r2SCAN run on Cd8SeTe7 (Pmm2, orthorhombic) finished: onset of strong absorption (10 per μm) = 2.502 eV, reflectance at 589 nm = 25.55 %, extinction coefficient at 589 nm = 0.274
r2SCAN+rVV10 run on C8H5F3N2 (P32, trigonal) finished: distance to the next valence band = 0.00 eV
HSE03 run on In2S2Se (R-3m) finished: calculated smallest direct gap = 1.294 eV
r2SCAN+rVV10 run on P21/m MoTe2(001) on P63/mmc Ti2GaC(0001) finished: work of separation = 2.22 J/m², shortest distance across = 2.71 Å, contact potential = -0.01 eV
r2SCAN+rVV10 run on Ti3MoTe3O2F16 (P1, triclinic) finished: formation energy = -2.9 eV per atom
r2SCAN run on FeNi4Zn2B2As (P4/mbm, tetragonal) finished: density = 8.07 g/cm³, energy above competing phases = 136 meV/atom, cohesive energy = 4.29 eV/atom, states at Fermi level = 0.42 per eV per atom
HISS run on LaAgZn2 (F-43m, cubic) finished: calculated band gap = 0.0 eV
r2SCAN+rVV10 run on P-6m2 InSe(0001) covered by Pm-3m LaPd3(111) finished: shortest distance across = 2.42 Å, interface dipole = -1.18 eV